crystal & space group & case & theory & film RI at 365 nm & thin-film extinction coefficient (k) at λ = 365 nm \\
\hline
Pd4Au3 & Immm & gap: HSE06, wavelength: 365, period: 100, width: 30, height: 150 & PBEsol, with independent particles & 1.69 & 2.61 \\